Computed values

According to r2SCAN with HSE06 band edges, Ba on Ge's site in zinc-blende GeSi (F-43m) (in the growth that favours it most) (remark: further charges may be stable) has a midgap formation energy of 5.05 eV. At the r2SCAN+rVV10 with HSE06 band edges level, a tellurium vacancy defect in rhombohedral MgCdTeSe (R3m) (in the growth regime where the defect forms most readily) shows a midgap formation energy of 1.17 eV. At the r2SCAN with HSE06 band edges level, P vacancy in wurtzite BP (P63mc) (in the growth that favours it most) shows a midgap formation energy of 4.34 eV. According to r2SCAN with HSE06 band edges, Zn vacancy in Zn3BeS4 (I-42m) (site 2a at 0 0 0, in the growth that favours it most) has a midgap formation energy of 0.64 eV. According to r2SCAN with HSE06 band edges, Be on Ge's site in Be2SnGeP4 (I-4) (in the growth that favours it most) (remark: further charges may be stable) has a midgap formation energy of 0.71 eV. According to r2SCAN with HSE06 band edges, a titanium antisite on the germanium site in monoclinic TiGeO$_4$ (P2$_1$/c) (in the growth regime where the defect forms most readily) (remark: further charges may be stable) has a midgap formation energy of -0.04 eV. At the r2SCAN with HSE06 band edges level, a phosphorus-for-nitrogen substitution in w-aluminum nitride (in the growth regime where the defect forms most readily) shows a midgap formation energy of 2.77 eV. According to r2SCAN with HSE06 band edges, a tin-for-arsenic substitution in monoclinic SrGa$_2$As$_2$ (P2/m) (Wyckoff 2n, x = 0.26, y = 0.5, z = 0.53, optimum growth conditions for this defect to form) has a midgap formation energy of 0.47 eV. At the r2SCAN with HSE06 band edges level, a tantalum vacancy defect in trigonal Ba$_5$Ta$_4$O$_{15}$ (P-3m1) (Wyckoff position 2d (1/3, 2/3, 0.9), most favorable growth conditions for the defect) (remark: further charges may be stable) shows a midgap formation energy of 1.07 eV. At the r2SCAN+rVV10 with HSE06 band edges level, a nitrogen-for-selenium substitution in orthorhombic BaAg$_2$SnSe$_4$ (I222) (in the growth regime where the defect forms most readily) shows a midgap formation energy of 2.99 eV. At the r2SCAN with HSE06 band edges level, Al on Si's site in LiSi2N3 (Cmc21) (in the growth that favours it most) (remark: further charges may be stable) shows a midgap formation energy of -0.23 eV. According to r2SCAN with HSE06 band edges, an aluminum self-interstitial in rhombohedral ZnAl$_{10}$O$_{16}$ (R3m) (in the growth regime where the defect forms most readily) (remark: further charges may be stable) has a midgap formation energy of -0.12 eV. According to r2SCAN+rVV10 with HSE06 band edges, a tellurium self-interstitial in monoclinic HgZn$_2$Te$_3$ (Cc) (in the growth regime where the defect forms most readily) has a midgap formation energy of 2.43 eV. According to r2SCAN with HSE06 band edges, Br on Te's site in Sr2TeF2 (I4/mmm) (in the growth that favours it most) (remark: further charges may be stable) has a midgap formation energy of -0.53 eV. At the r2SCAN with HSE06 band edges level, a zirconium-for-scandium substitution in monoclinic SrSc$_2$F$_8$ (C2/m) (in the growth regime where the defect forms most readily) (remark: further charges may be stable) shows a midgap formation energy of -2.36 eV. At the r2SCAN with HSE06 band edges level, O vacancy in Pb5ZrTi4O15 (Cmm2) (site 2b at 0 0.5 0.89, in the growth that favours it most) (remark: further charges may be stable) shows a midgap formation energy of 1.42 eV. At the r2SCAN with HSE06 band edges level, a magnesium-for-yttrium substitution in orthorhombic Y$_3$ScO$_6$ (Cmc2$_1$) (8b (0.2 0.39 0.05), allowed μ$_i$ giving the lowest defect E$_{form}$) shows a midgap formation energy of 0.44 eV. According to r2SCAN with HSE06 band edges, Si vacancy in GeSi3 (P-4m2) (site 1c at 0.5 0.5 0.5, in the growth that favours it most) (remark: further charges may be stable) has a midgap formation energy of 3.81 eV. According to r2SCAN with HSE06 band edges, P on Si's site in Ga4SiO8 (C2/m) (in the growth that favours it most) has a midgap formation energy of 0.55 eV. According to r2SCAN with HSE06 band edges, a germanium vacancy defect in hexagonal Y$_3$CuGeS$_7$ (P6$_3$) (in the growth regime where the defect forms most readily) (remark: further charges may be stable) has a midgap formation energy of 2.27 eV. According to r2SCAN with HSE06 band edges, an oxygen-for-phosphorus substitution in monoclinic iridium diphosphide (IrP$_2$) (P2$_1$/c) (crystallographic site 4e at (0.34, 0.62, 0.13), synthesis conditions most favoring the defect) (remark: further charges may be stable) has a midgap formation energy of 1.64 eV. At the r2SCAN+rVV10 with HSE06 band edges level, a selenium vacancy defect in skippenite (Bi$_2$TeSe$_2$) (in the growth regime where the defect forms most readily) shows a midgap formation energy of 0.68 eV. According to r2SCAN+rVV10 with HSE06 band edges, a cadmium antisite on the tellurium site in monoclinic Mg$_2$CdTe$_3$ (Cc) (4a site (0.37, 0.09, 0.12), most favorable growth conditions for the defect) has a midgap formation energy of 2.61 eV. According to r2SCAN with HSE06 band edges, Li vacancy in KLi4NbO5 (P-1) (site 2i at 0.16 -0.0 0.38, in the growth that favours it most) (remark: further charges may be stable) has a midgap formation energy of 0.04 eV. At the r2SCAN with HSE06 band edges level, a barium-for-potassium substitution in orthorhombic potassium gallium hydride (KGaH$_4$) (Pnma) (at the chemical potentials of the host's decomposition phases) shows a midgap formation energy of -0.37 eV. According to r2SCAN with HSE06 band edges, Cl on S's site in HoCuS2 (Pnma) (site 4c at 0.3 0.25 0.26, in the growth that favours it most) (remark: further charges may be stable) has a midgap formation energy of 0.87 eV. According to r2SCAN with HSE06 band edges, Si on Ga's site in Ga2GeSe (I-42d) (in the growth that favours it most) has a midgap formation energy of 0.93 eV. At the r2SCAN with HSE06 band edges level, a hydrogen self-interstitial in monoclinic K$_4$(H$_2$P$_2$O$_7$)$_2$·H$_2$O (C2/c) (in the growth regime where the defect forms most readily) shows a midgap formation energy of 1.24 eV. According to r2SCAN with HSE06 band edges, S on N's site in K-phase YSiO2N (C2/c) (site 8f at 0.1 0.34 0.12, in the growth that favours it most) (remark: further charges may be stable; By its imaginary polar vibration the perfect crystal would distort at 0 K, and these numbers are for the undistorted form) has a midgap formation energy of 2.81 eV. According to r2SCAN with HSE06 band edges, K on Ba's site in Ba3Te2O9 (P63/mmc) (site 4f at 1/3 2/3 0.56, in the growth that favours it most) (remark: further charges may be stable) has a midgap formation energy of 0.40 eV. At the r2SCAN+rVV10 with HSE06 band edges level, a lithium-for-magnesium substitution in orthorhombic ordered Mg$_{0.5}$Zn$_{0.5}$Se (Pmn2$_1$) (in the growth regime where the defect forms most readily) (remark: further charges may be stable) shows a midgap formation energy of 0.07 eV. At the r2SCAN+rVV10 with HSE06 band edges level, a phosphorus-for-silicon substitution in trigonal Tb$_2$SiCl$_2$ (P-3m1) (in the growth regime where the defect forms most readily) (remark: Its formation energy is below zero at every Fermi level, so either the crystal takes up this defect in bulk, or a competing phase that would limit it isn't listed) shows a midgap formation energy of -0.27 eV.